DFT results

Zn3InAlO6 (No. 160), hole-type charge carriers
functional: HSE06+SOC
maximum power factor divided by relaxation time at 300 K: 7.7 ×10¹⁰ W/(m K² s)
maximum power factor divided by relaxation time at 600 K: 14 ×10¹⁰ W/(m K² s)
maximum power factor divided by relaxation time at 900 K: 23 ×10¹⁰ W/(m K² s)

Ba2ZnAs2 (Ibam), electrons
functional: r²SCAN+SOC
remark: The undoped crystal's own electrons and holes change the coefficient by 10 μV/K or more up to 10¹⁹ per cm³ at 900 K, and the second set's often at heavier doping and lower temperature too. Those values hang on the gap, and on giving electrons and holes the same relaxation time. r2SCAN usually makes a gap too narrow. HSE06 gives these bands a gap of 1.11 eV
largest ratio of power factor to scattering time at 300 K with a thermopower of at least 100 μV/K in magnitude: 4.5 ×10¹⁰ W/(m K² s)

Zn2GeSiN4 (No. 121), hole-type charge carriers
functional: HSE06+SOC
maximum power factor divided by relaxation time at 300 K: 20 ×10¹⁰ W/(m K² s)
maximum power factor divided by relaxation time at 600 K: 51 ×10¹⁰ W/(m K² s)
maximum power factor divided by relaxation time at 900 K: 70 ×10¹⁰ W/(m K² s)

Zn2OS (No. 122), hole-type charge carriers
functional: HSE06+SOC
largest ratio of power factor to scattering time at 300 K with a thermopower of at least 100 μV/K in magnitude: 9.0 ×10¹⁰ W/(m K² s)

P2S7 (P-1), holes
functional: HSE06+SOC
maximum power factor divided by relaxation time at 300 K: 8.0 ×10¹⁰ W/(m K² s)
maximum power factor divided by relaxation time at 600 K: 13 ×10¹⁰ W/(m K² s)

Ga2Ge2O7 (No. 14), negative charge carriers (e⁻)
functional: HSE06+SOC
maximum power factor divided by relaxation time at 300 K: 2.3 ×10¹⁰ W/(m K² s)
maximum power factor divided by relaxation time at 600 K: 6.5 ×10¹⁰ W/(m K² s)
maximum power factor divided by relaxation time at 900 K: 12 ×10¹⁰ W/(m K² s)

Sr3Ca2Si2N6 (C2/c), holes
functional: HSE06+SOC
maximum power factor divided by relaxation time at 300 K: 7.0 ×10¹⁰ W/(m K² s)
maximum power factor divided by relaxation time at 600 K: 16 ×10¹⁰ W/(m K² s)
maximum power factor divided by relaxation time at 900 K: 21 ×10¹⁰ W/(m K² s)

Ba3(BO3)(PO4) (No. 186), hole-type charge carriers
functional: r²SCAN+SOC
maximum power factor divided by relaxation time at 300 K: 7.2 ×10¹⁰ W/(m K² s)
maximum power factor divided by relaxation time at 600 K: 12 ×10¹⁰ W/(m K² s)
maximum power factor divided by relaxation time at 900 K: 15 ×10¹⁰ W/(m K² s)

Sr2Bi2O2Te3 (No. 12), hole-type charge carriers
functional: r²SCAN+SOC
remark: The undoped crystal's own electrons and holes change the coefficient by 10 μV/K or more up to 10¹⁹ per cm³ at 900 K, and the second set's often at heavier doping and lower temperature too. Those values hang on the gap, and on giving electrons and holes the same relaxation time. r2SCAN usually makes a gap too narrow. HSE06 gives these bands a gap of 0.84 eV
largest ratio of power factor to scattering time at 300 K with a thermopower of at least 100 μV/K in magnitude: 9.2 ×10¹⁰ W/(m K² s)

YAg3S3 (No. 148), hole-type charge carriers
functional: HSE06+SOC
maximum power factor divided by relaxation time at 300 K: 23 ×10¹⁰ W/(m K² s)
maximum power factor divided by relaxation time at 600 K: 38 ×10¹⁰ W/(m K² s)
maximum power factor divided by relaxation time at 900 K: 43 ×10¹⁰ W/(m K² s)

Mo2Se3S (No. 156), hole-type charge carriers
functional: HSE06+SOC
maximum power factor divided by relaxation time at 300 K: 4.1 ×10¹⁰ W/(m K² s)
maximum power factor divided by relaxation time at 600 K: 13 ×10¹⁰ W/(m K² s)
maximum power factor divided by relaxation time at 900 K: 28 ×10¹⁰ W/(m K² s)

Li2O2 (No. 71), negative charge carriers (e⁻)
functional: r²SCAN+SOC
maximum power factor divided by relaxation time at 300 K: 23 ×10¹⁰ W/(m K² s)
maximum power factor divided by relaxation time at 600 K: 60 ×10¹⁰ W/(m K² s)
maximum power factor divided by relaxation time at 900 K: 97 ×10¹⁰ W/(m K² s)